Simulation summary

formula & symmetry & system & functional & remark & result \\
\hline
ErZnAsO & P4/nmm & - & r²SCAN & 4f levels left out & calculated lowest direct bandgap 1.57 eV \\
RbKWO$_4$ & C2/m & - & r²SCAN & - & formation energy -2.36 eV/atom \\
YbCoSi$_3$ & I4mm & - & r²SCAN & - & phonon-limited resistivity at 300 K along the most conductive direction (r2SCAN) 17.22 μΩ·cm; r2SCAN electrical resistivity anisotropy ratio (max/min) 1.04; resistivity due to phonon scattering at 77 K, calculated with Ziman's formula 1.99 μΩ·cm; temperature coefficient of resistivity (TCR) due to electron-phonon scattering at 300 K, calculated with r2SCAN 0.392 % per K; electron transport lifetime τ$_{tr}$ at 300 K (Drude model, r2SCAN) 22.3 fs; plasma energy ħω_p (r2SCAN) 3.52 eV \\
Ga3AlAsSb3 & P3m1 & - & MACE-MPA-0 (machine-learned potential) & - & G$_{VRH}$ 26.68 GPa; E$_{VRH}$ 68.42 GPa; elastic constant C$_{11}$ 88.15 GPa; elastic constant C$_{12}$ 37.79 GPa; elastic constant C$_{13}$ 27.86 GPa; elastic constant C$_{33}$ 108.3 GPa \\
HfTa$_3$C$_4$ & Pm$\bar{3}$m & - & r²SCAN & - & calculated band gap E$_g$ 0.00 eV \\
HfPt$_2$ & I4/mmm & - & r²SCAN & - & D$_{calc}$ 18.33 g/cc; decomposition energy (negative if stable) 66 meV per atom; cohesive energy of the solid 7.02 eV/atom; D(E$_F$) 0.51 per eV per atom \\
LuRuO$_4$ & P2$_1$/c & - & r²SCAN & - & atomic volume 11.8 Å^3/atom \\
Ti$_4$V$_2$CN & P$\bar{3}$m1 & - & GGA-PBEsol & - & formation energy -0.62 eV/atom \\
Ga$_2$InP$_3$ & P3m1 & - & GGA-PBE & - & atomic volume 22.9 Å^3/atom \\
B19 TiPt & - & on the lattice of MoPt & WC & - & calculated band gap E$_g$ 0.00 eV \\
GaIn3N4 & R-3m & - & GGA-PBEsol & - & lowest optical-branch frequency at the BZ center (negative for an imaginary mode) 86.11 1/cm \\
KBaRuO$_4$ & P4/nmm & - & r²SCAN+rVV10 & - & magnetization M 0.00 μB/atom \\
NbWMo2 & Fm-3m & - & GGA-PBEsol & - & N(E) within ~0.2 eV of E$_F$ 0.489 states/eV per atom; average v$_F$ 6.954 10⁵ m/s; G$_{VRH}$ 120.3 GPa; E$_{VRH}$ 313.9 GPa; elastic constant C$_{11}$ 480.4 GPa; elastic constant C$_{12}$ 161.5 GPa \\
CaCu$_2$Si$_2$ & I4/mmm & - & r²SCAN, from the optical spectrum & - & intraband plasma energy ħω_p 5.95 eV \\
W$_2$MoS$_6$ & Cm & atomically thin sheet, 1 layer & SevenNet-l3i5+D3(BJ) (machine-learned potential) & - & cleavage energy 0.55 J/m^2 \\
GeSi$_7$ & R3m & point defect As$_{\mathrm{Ge}}$, under +1% of biaxial strain in the (0001) plane ({111} on the underlying cubic axes), 1 in 4 & GGA-PBE & doubtful: it includes the strain energy of another functional's geometry & ΔE$_{sub}$ 0.43 eV \\